Computed values

r²SCAN run on Al11Co4 in P-1, no. 2 finished: perceptual lightness L* = 76, CIELAB a* (+ red, − green) = 1, b* value = 0.00, CIE 1976 a,b chroma = 1
r²SCAN run on Zn10ScBa in Pmmm, no. 47 finished: perceptual lightness L* = 82, CIELAB a* (+ red, − green) = -1, b* value = 0.00, CIE 1976 a,b chroma = 1
r²SCAN run on Mg2RhPd in P4/mmm finished: perceptual lightness L* = 83, CIELAB a* (+ red, − green) = 1, b* value = 8, CIE 1976 a,b chroma = 8
r2SCAN+rVV10 run on NiTaSe5 in Cmcm, no. 63 finished: perceptual lightness L* = 74, CIELAB a* (+ red, − green) = -3, b* value = 12, CIE 1976 a,b chroma = 13
r²SCAN run on CaPdAl3 in P21/m finished: perceptual lightness L* = 81, CIELAB a* (+ red, − green) = -2, b* value = 3, CIE 1976 a,b chroma = 4
r²SCAN run on PdIr3Mg2Si4 in P-4m2, no. 115 finished: perceptual lightness L* = 80, CIELAB a* (+ red, − green) = 0.00, b* value = 0.00, CIE 1976 a,b chroma = 0.00
r²SCAN run on Pt3Ca2 in Cmce, no. 64 finished: perceptual lightness L* = 74, CIELAB a* (+ red, − green) = 0.00, b* value = 0.00, CIE 1976 a,b chroma = 0.00
r²SCAN run on Pt2La2Si in Immm, no. 71 finished: perceptual lightness L* = 76, CIELAB a* (+ red, − green) = 3, b* value = 7, CIE 1976 a,b chroma = 7